{"formula": "RuFe3Hf2", "sg": "#194", "xc": "DFT (r2SCAN)", "μ_0M_s [T]": 0.80, "spin polarization at the Fermi level [%]": -18}
{"formula": "Y2Sc4Si3O2", "sg": "I4/mmm", "xc": "DFT (r2SCAN)", "μ_0M_s [T]": 0.046, "spin polarization at the Fermi level [%]": 7}
{"formula": "Np2PH2Se", "sg": "#164", "xc": "DFT (r2SCAN)", "μ_0M_s [T]": 0.81, "spin polarization at the Fermi level [%]": 100}
{"formula": "PtNi14Cr", "sg": "#123", "xc": "DFT (r2SCAN)", "μ_0M_s [T]": 0.90, "spin polarization at the Fermi level [%]": -55}